crystal & space group & theory & result \\
\hline
Nb2MoAl & Fm-3m, #225 & DFT-PBEsol & unit-cell volume (16 atoms) 262.7 Å³ \\
LiAgMoO4 & I-4, #82 & DFT (r2SCAN) & unit-cell volume (14 atoms) 219.5 Å³ \\
Li5CoN3 & C2/m, #12 & DFT (r2SCAN) & unit-cell volume (Z = 4) 323.6 Å³ \\
YPd2Be2 & P4/mmm, #123 & DFT-PBEsol & unit-cell volume 73.60 Å³; number of formula units Z 1 \\
In7As4Sb3 & R3m, #160 & GAM & unit-cell volume (hexagonal axes, Z = 3) 1438 Å³ \\
Ag8ZnAl7O16 & R-3m, #166 & DFT (r2SCAN) & unit-cell volume (hexagonal axes) 1069 Å³; number of formula units Z 3 \\
LiFeO2 & Pna21 & DFT-PBE & unit-cell volume 178.9 Å³; number of atoms in the cell 16; volume per atom 11.18 Å³ \\
Ir3PbB & R-3m, #166 & DFT (r2SCAN) & unit-cell volume (hexagonal axes) 449.8 Å³; number of atoms in the cell 30 \\
Na4ZnSb2 & R-3m, #166 & PET-MAD-S 1.6+D3(BJ) (machine-learned potential) & unit-cell volume (hexagonal axes, 21 atoms) 647.2 Å³; volume per atom 30.82 Å³ \\
Li2Mo2O5(SeO3)2 & Pmn2_1, #31 & PBE+D3 & unit-cell volume 2674 Å³; number of atoms in the cell 204 \\
Zr3Al & Pm-3m, #221 & DFT-PBE & unit-cell volume 84.10 Å³; number of atoms in the cell 4 \\
Zr2NbC & C2/m & DFT (r2SCAN) & unit-cell volume 139.2 Å³; number of formula units Z 2 \\
PtPd3 & P-6m2 & EAM (force field) & unit-cell volume 59.24 Å³; number of formula units Z 1 \\
alpha-aluminium oxide & R-3c, #167 & RPBE & unit-cell volume (hexagonal axes, Z = 6) 268.5 Å³; volume per atom 8.950 Å³ \\
rock-salt cuprous bromide & - & hybrid DFT (HSE06) & unit-cell volume 158.3 Å³; number of atoms in the cell 8 \\
SrLaSeS & R3m, #160 & r2SCAN+rVV10 & unit-cell volume (hexagonal axes) 329.6 Å³; number of formula units Z 3; volume per atom 27.47 Å³ \\